* Mg3Mn4O7 in Immm: r2SCAN+U hull distance 27 meV/atom, density 4.66 g/cm3
* Ga9La11Pt4 in #65: r2SCAN La 5d contribution to N(EF) in states per eV per La atom 0.61, La 4f contribution to N(EF) in states per eV per La atom 0.093, Pt 5d contribution to N(EF) in states per eV per Pt atom 0.14, Ga 4s contribution to N(EF) in states per eV per Ga atom 0.027, Ga 4p contribution to N(EF) in states per eV per Ga atom 0.37